{"compound": "Cu4PdCa", "space_group": "P-6m2, No. 187", "method": "r²SCAN", "bare conduction-electron plasma energy Ep [eV]": 5.42, "minimum unscreened plasma energy over polarizations [eV]": 5.26, "position of the lowest plasmon resonance [eV]": 7.71, "localised surface plasmon Q factor (−ε1/ε2) for 633 nm light": 0.75, "solar absorptance of an opaque sample [%]": 33, "visible light transmittance of a 10 nm film [%]": 36}
{"compound": "SnAu2Zn", "space_group": "Pm, No. 6", "method": "SevenNet-l3i5 (machine-learned potential)", "remark": "doubtful: it relaxed to a cell whose proportions differ from the given one's by over 8%; without LO-TO splitting", "ω_max(Γ) [cm-1]": 153}